DFT results

crystal, symmetry, case, method, result
RbCeO(AsO4), C2/c, -, HSE06, computed VBM–CBM gap 3.95 eV
Rb8Fe2O7(100) surface, P2_1/c, "top layer O, then Rb, from the bulk band edges", r2SCAN+U, surface ionisation energy 2.52 eV